Calculations on WO in P42/mmc with r2SCAN+U yield a magnetic moment of 0.0 μB/atom.

With r²SCAN, we obtain for Pd3Pt2Au2 in P-1 a magnetic moment of 0.1 μB/atom.